## ZnCo2S4 in Fd-3m
ensemble Monte Carlo (on r²SCAN's valleys corrected by HSE06) results
electron velocity roll-off from the peak field E_p to 2E_p: 6 %
peak electron drift velocity: 0.52 10⁷ cm/s
field strength at which the electron drift velocity rises to 90% of its maximum: 64 kV/cm
electron mobility parallel to the electric field (Monte Carlo): 170 cm2/V·s
average carrier energy for electrons under a 100 kV/cm applied field: 0.123 eV
mean electron velocity over the first 50 nm of travel (E = 100 kV/cm): 0.548 10⁷ cm/s

## InAl2P3 in Cc, monoclinic
ensemble Monte Carlo (on r²SCAN's valleys corrected by HSE06) results
electron velocity roll-off from the peak field E_p to 2E_p: 11 %
peak electron drift velocity: 1.27 10⁷ cm/s
field strength at which the electron drift velocity rises to 90% of its maximum: 50 kV/cm
electron mobility parallel to the electric field (Monte Carlo): 600 cm2/V·s
average carrier energy for electrons under a 100 kV/cm applied field: 0.197 eV
mean electron velocity over the first 50 nm of travel (E = 100 kV/cm): 1.43 10⁷ cm/s